DFT-r2SCAN predicts that Rh3Zn3O8 (No. 166) has a distance between the nearest zinc and oxygen atoms of 1.96 angstrom and a distance between the nearest rhodium and oxygen atoms of 2.02 angstrom.
DFT-r2SCAN predicts that the (331) surface of Pd2HfGa (Fm-3m) has an E_vac − EF of 4.4 eV.